| crystal | space group | system | method | remark | result |
|---|---|---|---|---|---|
| ordered Cd0.25Zn0.75O | Pmn21, #31 | n-type conduction | HSE06+SOC | - | maximum power factor per unit relaxation time (PF/τ) at room temperature 1.9 ×10¹⁰ W/(m K² s); maximum power factor per unit relaxation time (PF/τ) at 600 K 5.4 ×10¹⁰ W/(m K² s); maximum power factor per unit relaxation time (PF/τ) at 900 K 9.7 ×10¹⁰ W/(m K² s) |
| Sc2SnTe4 | C2/m, #12 | p-type carriers | r²SCAN+SOC | The undoped crystal's own electrons and holes change the coefficient by 10 μV/K or more up to 10¹⁹ per cm³ at 300 K, up to 10²⁰ at 600 K and up to 10²⁰ at 900 K, and the second set's often at heavier doping and lower temperature too. Those values, of which some even have their sign reversed, hang on the gap, and on giving electrons and holes the same relaxation time. r2SCAN usually makes a gap too narrow. HSE06 gives these bands a gap of 0.27 eV | maximum power factor per unit relaxation time (PF/τ) at room temperature 3.4 ×10¹⁰ W/(m K² s); maximum power factor per unit relaxation time (PF/τ) at 600 K 9.7 ×10¹⁰ W/(m K² s); maximum power factor per unit relaxation time (PF/τ) at 900 K 18 ×10¹⁰ W/(m K² s) |
| PdBr2 | C2/c, #15 | p-type carriers | r²SCAN+SOC | The undoped crystal's own electrons and holes change the coefficient by 10 μV/K or more up to 10¹⁸ per cm³ at 600 K and up to 10¹⁹ at 900 K, and the second set's often at heavier doping and lower temperature too. Those values, of which some even have their sign reversed, hang on the gap, and on giving electrons and holes the same relaxation time. r2SCAN usually makes a gap too narrow. HSE06 gives these bands a gap of 1.84 eV | maximum power factor per unit relaxation time (PF/τ) at room temperature 8.9 ×10¹⁰ W/(m K² s); maximum power factor per unit relaxation time (PF/τ) at 600 K 19 ×10¹⁰ W/(m K² s); maximum power factor per unit relaxation time (PF/τ) at 900 K 24 ×10¹⁰ W/(m K² s) |
| Sr6Mg7H26 | C2/m, #12 | p-type carriers | HSE06+SOC | - | maximum power factor per unit relaxation time (PF/τ) at room temperature 9.7 ×10¹⁰ W/(m K² s); maximum power factor per unit relaxation time (PF/τ) at 600 K 14 ×10¹⁰ W/(m K² s); maximum power factor per unit relaxation time (PF/τ) at 900 K 16 ×10¹⁰ W/(m K² s) |
| Ti2Pt2GaSb | I-42d, #122 | p-type carriers | HSE06+SOC | - | maximum power factor per unit relaxation time (PF/τ) at room temperature 13 ×10¹⁰ W/(m K² s); maximum power factor per unit relaxation time (PF/τ) at 600 K 25 ×10¹⁰ W/(m K² s); maximum power factor per unit relaxation time (PF/τ) at 900 K 31 ×10¹⁰ W/(m K² s) |
| GaS | R-3m | electrons | HSE06+SOC | - | (S²σ/τ)_max at T = 600 K subject to abs(S) ≥ 100 μV/K 40 ×10¹⁰ W/(m K² s) |
| Ca2SnO4 | Pbam | holes | r²SCAN+SOC | - | maximum power factor per unit relaxation time (PF/τ) at room temperature 33 ×10¹⁰ W/(m K² s); maximum power factor per unit relaxation time (PF/τ) at 600 K 45 ×10¹⁰ W/(m K² s); maximum power factor per unit relaxation time (PF/τ) at 900 K 46 ×10¹⁰ W/(m K² s) |
| Cd2Si2AsP3 | C2 | holes | r²SCAN+SOC | - | maximum power factor per unit relaxation time (PF/τ) at room temperature 24 ×10¹⁰ W/(m K² s); maximum power factor per unit relaxation time (PF/τ) at 600 K 52 ×10¹⁰ W/(m K² s); maximum power factor per unit relaxation time (PF/τ) at 900 K 67 ×10¹⁰ W/(m K² s) |